Computed values

When GaNd5Se4 (space group I4/m) is calculated with r²SCAN+rVV10 (remark: 4f moments left out), the magnetic moment is 0.00 μB/formula unit.